At the PET-OMat-S (machine-learned potential) level, orthorhombic PtSi2Ti (space group Pmmm) (remark: doubtful: it relaxed to a cell whose proportions differ from the given one's by over 8%) shows a cell volume (4 atoms) of 57.34 Å³ and a volume per atom of 14.34 Å³.